crystal, space group, method, result
monoclinic W₄Nb₂TaTi, C2/m, PET-OMat-S (machine-learned potential), unit-cell volume (16 atoms) 269.7 Å³; volume per atom 16.86 Å³
Na2In2GeS6, Cc, PBE0, unit-cell volume 1146 Å³; number of formula units Z 4
FeB-type CuGd, -, r²SCAN, unit-cell volume 176.7 Å³; number of formula units Z 4
trigonal IrRuKO₆, P312, r²SCAN, unit-cell volume 137.0 Å³; number of formula units Z 1; volume per atom 15.22 Å³
tetragonal Al₂Ca₃O₆, I4/mmm, rigid-ion Morse (force field), unit-cell volume (Z = 2) 252.4 Å³; volume per atom 11.47 Å³
Nb2Ag, I4/mmm, vdW-DF3-opt1, unit-cell volume 103.9 Å³; number of atoms in the cell 6
orthorhombic CrCs₂Te₂, Ibam, r²SCAN, unit-cell volume (20 atoms) 885.4 Å³
monoclinic Pd₃NiTi₂Si₂Ge₂, C2, r²SCAN, unit-cell volume (Z = 2) 303.3 Å³; volume per atom 15.16 Å³
Cs2In3, I4/mmm, r2SCAN+rVV10, unit-cell volume (Z = 4) 787.8 Å³; volume per atom 39.39 Å³
In2Ga2Sb3As, P3m1, DFT-LDA, unit-cell volume 234.6 Å³; number of formula units Z 1
L12 TaRh3, Pm-3m, DFT-LDA, unit-cell volume (Z = 1) 55.95 Å³; volume per atom 13.99 Å³
monoclinic Ca₃Ge₄B₁₂, P2/m, GGA-PBE, unit-cell volume (Z = 1) 257.1 Å³
orthorhombic NbCuCs₂Se₄, Fddd, PET-OMat-S (machine-learned potential), unit-cell volume (64 atoms) 2271 Å³
tetragonal Ni₂LaGe₂, I4/mmm, GGA-PBEsol, unit-cell volume (Z = 2) 168.9 Å³; volume per atom 16.89 Å³
KIn(CN2)2, C2/c, r²SCAN, unit-cell volume 473.3 Å³; number of formula units Z 4
PrBO3, Pnma, r2SCAN+rVV10, unit-cell volume (20 atoms) 237.2 Å³
cubic Au₅Er, F4̄3m, MS1, unit-cell volume 451.4 Å³; number of formula units Z 4
demicheleite-(Cl) (BiSCl), -, vdW-DF-cx, unit-cell volume 302.6 Å³; number of formula units Z 4
In2AlGa2As4Sb, Cm, HSE, unit-cell volume 524.2 Å³; number of atoms in the cell 20
triclinic Ga₃In₃TeSe₅Cl₆, P1̄, HSE, unit-cell volume 1107 Å³; number of formula units Z 2
monoclinic GeSi₂N₄, Pm, PET-OMat-S (machine-learned potential), unit-cell volume (Z = 2) 158.1 Å³; volume per atom 11.29 Å³
cubic IrHf₂Mg, Fm3̄m, PET-OMAD-S (machine-learned potential), unit-cell volume 290.1 Å³; number of formula units Z 4; volume per atom 18.13 Å³
Ga4Sb3Bi, P-43m, GGA-PBE, unit-cell volume (Z = 1) 246.0 Å³
monoclinic InAl₃Hg₂Te₈, C2, MACE-MPA-0+D3(BJ) (machine-learned potential), unit-cell volume 923.6 Å³; number of formula units Z 2
trigonal Zr₂Sc₆N, P3̄m1, r²SCAN, unit-cell volume (Z = 1) 195.1 Å³
Au3In2, P-3m1, r²SCAN, unit-cell volume 105.9 Å³; number of atoms in the cell 5; volume per atom 21.18 Å³
cubic Cu₂Ge, Fm3̄m, PET-MAD-S 1.6 (machine-learned potential), unit-cell volume (Z = 4) 177.7 Å³
Na3Bi2ScO6, C2/m, r²SCAN, unit-cell volume (Z = 2) 333.8 Å³; volume per atom 13.91 Å³
orthorhombic ordered Zr₀.₅Ti₀.₅O₂, Pmn2₁, PET-MAD-S 1.6+D3(BJ) (machine-learned potential), unit-cell volume (12 atoms) 138.5 Å³; volume per atom 11.54 Å³
rhombohedral ordered LiHgP₀.₅Sb₀.₅, R3m, r²SCAN, unit-cell volume (hexagonal axes) 395.9 Å³; number of atoms in the cell 18; volume per atom 22.00 Å³
triclinic Hg₃Sb₂Br₂, P1̄, r2SCAN+D3(BJ), unit-cell volume (Z = 1) 239.9 Å³
cubic InSc₃N₄, Pm3̄m, PET-OMAD-S (machine-learned potential), unit-cell volume 92.24 Å³; number of formula units Z 1; volume per atom 11.53 Å³